Simulation summary

## C15 Cr2Ta
optB88-vdW results
volume of the unit cell: 329.3 Å³
number of atoms in the cell: 24

## ZnCuSrF6 in C2, #5
r2SCAN results
volume of the unit cell: 492.5 Å³
number of atoms in the cell: 36

## AcNaSe2 in R-3m, #166
r2SCAN results
volume of the unit cell (hexagonal axes, 12 atoms): 366.1 Å³
volume per atom: 30.51 Å³

## ordered MgSe0.5S0.5 in R-3m, #166
HSEsol results
volume of the unit cell (hexagonal axes): 223.1 Å³
number of atoms in the cell: 12

## InSbTe2 in C2/m, #12
HSE06 results
volume of the unit cell (8 atoms): 257.3 Å³
volume per atom: 32.16 Å³

## Ti2SiO in R3m, #160
HSE12 results
volume of the unit cell (hexagonal axes, 12 atoms): 144.0 Å³

## MgPtC2N2 in R-3m, #166
r2SCAN results
volume of the unit cell (hexagonal axes, Z = 3): 218.0 Å³

## ScLiTe2 in Pnnm, #58
PET-MAD-S 1.6 (machine-learned potential) results
volume of the unit cell: 207.6 Å³
number of formula units Z: 2

## Mo2KBr7 in Pmmn, #59
r2SCAN+rVV10 results
volume of the unit cell: 581.2 Å³
number of atoms in the cell: 20

## KAg2AsO4 in I-42m
r2SCAN+rVV10 results
volume of the unit cell: 239.4 Å³
number of formula units Z: 2

## PdMn2Nb3 in P4/mmm, #123
PBEsol results
volume of the unit cell: 87.97 Å³
number of formula units Z: 1

## Pd3Ni in P6_3/mmc, #194
r2SCAN results
volume of the unit cell: 113.5 Å³
number of formula units Z: 2
volume per atom: 14.19 Å³

## Ca4ZnCu5Al2 in Amm2
r2SCAN results
volume of the unit cell: 439.6 Å³
number of atoms in the cell: 24
volume per atom: 18.32 Å³

## Ge3Pb3C2 in Pmm2
HSE06 results
volume of the unit cell (8 atoms): 171.7 Å³

## CrMn2SbO6 in R3, #146
r2SCAN+U results
volume of the unit cell (hexagonal axes): 340.5 Å³
number of atoms in the cell: 30
volume per atom: 11.35 Å³

## CuLi4At5 in R3m, #160
r2SCAN+rVV10 results
volume of the unit cell (hexagonal axes): 1016 Å³
number of atoms in the cell: 30
volume per atom: 33.86 Å³

## Pt7Ni4 in P-1
PET-OMat-S (machine-learned potential) results
volume of the unit cell: 154.5 Å³
number of formula units Z: 1

## YNb2Ge2 in I4/mmm
r2SCAN results
volume of the unit cell (Z = 2): 195.5 Å³

## tetragonal PbTiO3 in P4mm
PET-OMAD-S+D3(BJ) (machine-learned potential) results
remark: doubtful: it relaxed to a cell whose proportions differ from the given one's by over 8%
volume of the unit cell (Z = 1): 60.28 Å³

## GaZn8Ag2 in C2/m, #12
r2SCAN results
volume of the unit cell: 332.0 Å³
number of formula units Z: 2

## ordered RhAl0.5In0.5 in P-3m1, #164
MACE-MPA-0 (machine-learned potential) results
volume of the unit cell (12 atoms): 184.0 Å³

## ordered Mo1.5W1.5Sn in R-3, #148
PBEsol results
volume of the unit cell (hexagonal axes): 785.3 Å³
number of atoms in the cell: 48

## CoSrSO2 in P4/mmm, #123
PBE results
volume of the unit cell (5 atoms): 73.22 Å³

## Na2TeI6 in R-3, #148
r2SCAN+rVV10 results
volume of the unit cell (hexagonal axes, 27 atoms): 1032 Å³
volume per atom: 38.21 Å³